DFT results

* BaAl2HfO6 in P4/mmm: PET-OMAD-S (machine-learned potential) volume of the unit cell 103.6 Å³, number of atoms in the cell 10
* hexagonal antiperovskite Ba3SbN: r2SCAN unit cell volume 333.4 Å³, number of atoms in the cell 10, volume per atom 33.34 Å³